r2SCAN predicts that ScHfPt4Ga2 (P-6m2) has a Pt–Ga nearest-neighbor distance of 2.55 Å, a Hf–Pt nearest-neighbor distance of 2.82 Å and a Sc–Pt nearest-neighbor distance of 2.84 Å.
r2SCAN gives Ti4NiZn (P4/mmm) a formation energy of -0.24 eV per atom.
r2SCAN gives Co2ZnAl3 (P4/mmm) an elastic constant C11 of 227 GPa, an elastic constant C12 of 105 GPa, an elastic constant C13 of 106 GPa, an elastic constant C33 of 186 GPa, an elastic constant C44 of 115 GPa and an elastic constant C66 of 107 GPa.
r2SCAN gives Li4Al3Si3O12Cl (P-43n) (at 600 K) a median mean free path of heat carriers of 29 nm, a median speed of heat-carrying phonons of 3.5 km s⁻¹ and a median τ_ph (heat carriers) of 7.6 ps.
r2SCAN gives Bi2ZnTiO6 (Amm2) an E_hull of 53 meV per atom, a cohesive energy E_c of 4.72 eV per atom, a D_calc of 7.49 g/cm^3 and an energy of formation including the spin-orbit interaction of -1.853 eV per atom.
r2SCAN predicts that SrCu5Zn7 (Imm2) has a modulus of rigidity of 18.5 GPa, an elastic modulus of 52.1 GPa, a Poisson's ratio σ of 0.41, a D_calc of 7.50 g/cm^3, a bulk modulus B of 92.6 GPa and an A^U of 13.
r2SCAN gives a random alloy of Ag0.5Cu0.5GaO2 (R-3m) a formation energy of -1.45 eV per atom.
r2SCAN+rVV10 gives BeGa2Te2 (I-4m2) a D_calc of 5.48 g/cm^3, a signed distance to the hull of all other phases (positive above) of 229 meV per atom, a cohesive energy E_c of 3.11 eV per atom and an electronic density of states at the Fermi level N(E_F) of 0.19 per eV per atom.
HISS gives ordered In0.5Al1.5NAs (P3m1) an electronic density of states near the Fermi level (within about 0.2 eV) of 0.021 states/eV per atom.
r2SCAN gives Y2TiPt3Ge4 (P-4m2) a spectral reflectance R(λ) at 450 nm of 45 %, a spectral reflectance R(λ) at 550 nm of 51 %, a spectral reflectance R(λ) at 633 nm of 51 % and a spectral reflectance R(λ) at 650 nm of 52 %.
r2SCAN gives AuRhTeO6 (P-31c) a V/N of 11.9 A^3/atom.
r2SCAN predicts that ordered In0.75Al0.25N (Cm) (at 300 K) has a frequency ω at which the normalized cumulative κ_L reaches 50% of 75 cm-1 and a frequency ω at which the normalized cumulative κ_L reaches 90% of 140 cm-1.
r2SCAN gives alpha-iron tetraphosphide an ε_∞ of 16.3, an ionic dielectric constant of 3.93, an optical index n of 4.03, a birefringence δ of 0.069, a sub-bandgap reflectance of 0.363 and an electronic polarisability of 14.3 Å³ per formula unit.
r2SCAN predicts that Pb7Bi4Se13 (C2/m) has a formation energy of -0.57 eV per atom.
HSE06 gives ramsdellite titania (Pnma) (-1.5% uniaxial strain along [010]) an electron effective mass of 2.31 m_e. Experiment gives unstrained TiO2 (anatase, I41/amd) an electron mass of 1 m_e (smallest effective mass, slightly oxygen-deficient).
r2SCAN+rVV10 gives Ca3BrCl5 (Cmmm) an average Bader charge of Ca of 1.61 e, an average Bader charge of Br of -0.78 e and an average Bader charge of Cl of -0.81 e.
r2SCAN+rVV10 with HSE06 band edges gives a substitutional Li impurity at the Sr site in Sr2ZnP2 (Ibam) (in the growth that favours it most) a defect formation energy at mid-gap of 0.89 eV.
r2SCAN+rVV10 predicts that BaCuBSe3 (C2/m) has an energy spacing of the two uppermost valence bands of 0.01 eV.
r2SCAN predicts that bismuth pyrotitanate (Bi2Ti2O7) (C2/m) has a V_zz at the Bi nucleus of -27.9 ×10²¹ V/m², a η_Q(Bi) of 0.67, a Bi NQCC (absolute value) of 284 MHz, a highest nuclear quadrupole resonance frequency of bismuth of 45.6 MHz, a V_zz at the Ti nucleus of -1.83 ×10²¹ V/m² and a η_Q(Ti) of 0.13.
RPA+ on HSE06's orbitals gives F migration by the vacancy mechanism in ZrO2 (tetragonal, on O's site, paired with a vacancy of O, charge +1) (remark: At the highest saddle the closed shell isn't the lowest electronic state; The program warned of excitonic_instability and gap_may_close; this method missed its lab check) a migration energy within the (0 0 1) plane of 1.81 eV.
r2SCAN gives URh2Ge2 (P4/nmm) a per-atom electron population of the occupied U(6d) states of 2.5, an occupied U 6d band center relative to the Fermi level of -3.12 eV, a per-atom electron population of the occupied U(5f) states of 3.0, an occupied U 5f band center relative to the Fermi level of -0.66 eV, a per-atom electron population of the occupied Rh(4d) states of 8.3 and an occupied Rh 4d band center relative to the Fermi level of -3.06 eV.
r2SCAN+rVV10 with HSE06 band edges predicts that the NdSb(100)/Ag2BaSnSe4(001) interface (remark: this method failed a lab check: a barrier's change between two metals on one substrate; 4f levels left out) has an n-SBH of 0.964 eV and a p-SBH of -0.0915 eV.
r2SCAN+DMFT at 600 K with a fixed double counting gives Fe3Al2Ge (P63/mmc) a visible light transmittance of a 10 nm metal film (DMFT) of 27 %, an energy gap of the paramagnetic phase in the DMFT optical-response calculation of 0.0 eV, a ∫σ_DMFT(ω)dω/∫σ_band(ω)dω for ħω below 0.5 eV of 84 %, a DMFT absorption coefficient at 5000 nm of 24.7 per μm, a reflectivity at 5000 nm (DMFT) of 82 % and a solar absorptance α_s of a planar surface (DMFT) of 44.8 %.
HSE06 gives CsSe3 (P-1) (+0.8% uniaxial strain along [001]) a calculated band gap E_g of 1.79 eV.